Calculated properties

At the PBEsol level, FeRh2Te4 (P-1) shows a unit-cell volume of 144.0 Å³ and a number of formula units Z of 1.

At the optB88-vdW level, Li2MoO6Te (P2_1/c) shows a unit cell volume of 490.8 Å³, a number of atoms in the cell of 40 and a volume per atom of 12.27 Å³.

According to r2SCAN, F6GaLu (R-3) has a conventional cell volume (hexagonal axes, 24 atoms) of 347.5 Å³.

At the PBEsol level, BaGeNiSn2 (I4mm) shows a cell volume V of 229.9 Å³ and a number of formula units Z of 2.

At the PBEsol level, BaSrNb4O12 (SBN50) (P2/m) shows a unit cell volume (18 atoms) of 242.1 Å³.

According to PBEsol, Ag4AuIn3 (P-6m2) has a unit-cell volume (Z = 1) of 156.5 Å³ and a volume per atom of 19.56 Å³.

At the rev-vdW-DF2 level, B2F8Ta (C2/m) shows a unit-cell volume of 302.8 Å³ and a number of formula units Z of 2.

At the CHGNet 0.3.0 (machine-learned potential) level, Cr2O3S3 (Cmmm) shows a unit-cell volume (16 atoms) of 269.6 Å³.

According to PBE, CoFeNiPb (F-43m) has a cell volume of 229.0 Å³, a number of atoms in the cell of 16 and a volume per atom of 14.31 Å³.

According to SevenNet-0+D3(BJ) (machine-learned potential), ZnSnO3 (R3m) has a cell volume V (hexagonal axes, Z = 3) of 180.4 Å³.

At the LDA level, fcc lead shows a unit-cell volume (4 atoms) of 116.8 Å³ and a volume per atom of 29.20 Å³.

According to WC, CuIn3Lu (I4mm) has a cell volume (Z = 2) of 220.2 Å³.